Simulation summary

We ran r2SCAN+rVV10 on tetragonal Ba3Br4F4Pb (No. 99) and found that its average atomic basin volume of barium from Bader analysis is 24.1 Å³, its average atomic basin volume of lead from Bader analysis is 22.3 Å³, its average atomic basin volume of bromine from Bader analysis is 34.9 Å³ and its average atomic basin volume of fluorine from Bader analysis is 13.9 Å³.
When orthorhombic HgMgTe4Zn2 (No. 38) is calculated with DFT-PBEsol, the reciprocal of the direction-averaged inverse hole effective mass is 0.118 m_e.
When γ-brass Ag9In4 is calculated with DFT-r2SCAN, the reflectivity at 450 nm is 73 %, the reflectivity at 550 nm is 78 %, the reflectivity at 633 nm is 79 % and the reflectivity at 650 nm is 80 %.
We ran DFT-r2SCAN on cubic RhSbTe (No. 198) and found that its maximum polar LO phonon wavenumber is 236 cm^-1.
We ran DFT-r2SCAN on trigonal AsCaMg2P (No. 156) and found that its electron DOS mass mde is 1.6 m_e, its conduction-band effective DOS at 300 K is 5.3e+19 cm^-3, its splitting between the lowest and second-lowest conduction bands is 1.20 eV, its hole effective mass is 0.52 m_e, its density of states effective mass of holes is 0.67 m_e and its effective density of states at the valence band edge at 300 K is 1.4e+19 cm^-3.
When orthorhombic GeSi5 (No. 44) (-1.5% [010] uniaxial strain) is calculated with DFT-r2SCAN, the maximum first-shell bond length around germanium is 2.390 angstrom and the average Poisson strain is 0.297 %.
When monoclinic Cl6Cs2NpRb (No. 14) is calculated with r2SCAN+U, the average Cs Bader charge is 0.89 e, the average Rb Bader charge is 0.87 e, the average Np Bader charge is 2.11 e and the average Cl Bader charge is -0.79 e.
When tetragonal Co6FeMo (No. 123) is calculated with r2SCAN + spin-orbit coupling, the spin magnetization is 1.29 T.